{"compound": "Zr2PdAuGa2", "space_group": "P-3m1", "system": "2 + 2 superlattice", "method": "PBEsol+DMFT", "electronic specific heat coefficient Cel/T [mJ/(mol K²)]": 7.302}
{"compound": "SrCuBS4", "space_group": "I4/mcm", "system": "element: Cu", "method": "harmonic phonons in HSE06 (as a correction to r2SCAN's)", "high-to-low edge ratio of the lowest-lying vibrational band gap with the HSE06 hybrid functional (1 for a gapless spectrum)": 1.07, "vibrational zero-point energy (ZPE) with the HSE06 hybrid functional [meV/atom]": 52.5, "S_vib (298 K, HSE06) [J/(mol K)]": 183.4, "harmonic vibrational specific heat Cv at T = 298 K calculated with HSE06 [J/(mol K)]": 144.9, "average vibrational frequency of Cu (HSE06) [1/cm]": 210, "HSE06 mean force constant of Cu [N/m]": 231}
{"compound": "ErAu3Al7", "space_group": "R-3c", "method": "r²SCAN", "vib. entropy (50 K) [J/(mol K)]": 34, "vib. entropy (100 K) [J/(mol K)]": 109, "vib. entropy (200 K) [J/(mol K)]": 241, "vib. entropy (298 K) [J/(mol K)]": 337, "vib. entropy (600 K) [J/(mol K)]": 518, "vib. entropy (1000 K) [J/(mol K)]": 657}
{"compound": "ordered Mg0.5Hg0.5S", "space_group": "P-4m2", "method": "r²SCAN", "constant-volume heat capacity at 50 K [J/(mol K)]": 15.2, "constant-volume heat capacity at 100 K [J/(mol K)]": 27.4, "constant-volume heat capacity at 200 K [J/(mol K)]": 40.8, "constant-volume heat capacity at 298 K [J/(mol K)]": 45.4, "constant-volume heat capacity at 600 K [J/(mol K)]": 48.6, "constant-volume heat capacity at 1000 K [J/(mol K)]": 49.4}
{"compound": "Sc2TiRh3", "space_group": "P4/mmm", "method": "r²SCAN", "distance to the convex hull [meV/atom]": 18, "cohesive energy per atom [eV/atom]": 5.81, "density of states at the Fermi level [per eV per atom]": 0.66, "unrenormalised electronic heat capacity coefficient [mJ/(mol K²)]": 9.30, "crystal density [g/cm^3]": 7.72}
{"compound": "Pd3Au", "space_group": "I4/mmm", "system": "-2.25% biaxial strain in the (100) plane", "method": "PBEsol+DMFT", "electronic specific heat coefficient Cel/T [mJ/(mol K²)]": 14.928}
{"compound": "Sc4TiAl5", "space_group": "P4/mmm", "method": "r²SCAN", "distance to the convex hull [meV/atom]": 30, "cohesive energy per atom [eV/atom]": 4.32, "density of states at the Fermi level [per eV per atom]": 0.36, "unrenormalised electronic heat capacity coefficient [mJ/(mol K²)]": 8.4, "crystal density [g/cm^3]": 3.25}
{"compound": "CrFeNi6", "space_group": "P4/mmm", "method": "r²SCAN", "distance to the convex hull [meV/atom]": 21, "cohesive energy per atom [eV/atom]": 4.55, "density of states at the Fermi level [per eV per atom]": 0.81, "unrenormalised electronic heat capacity coefficient [mJ/(mol K²)]": 15.20, "crystal density [g/cm^3]": 8.69}